Simulation summary

r2SCAN meta-GGA predicts that tetragonal K₂TeO₂F₄ [I4/m] has an E_above_hull of 0.0 meV/atom, a cohesive energy per atom of 3.69 eV per atom, a crystal density of 3.39 g cm⁻³ and an energy of formation including the spin-orbit interaction of -2.223 eV per atom.

r2SCAN meta-GGA gives Y3PdZn3Ge2 [P-62m] a Re(ε) at 633 nm of 8.0 and an imaginary relative permittivity (2nk) at 633 nm of 19.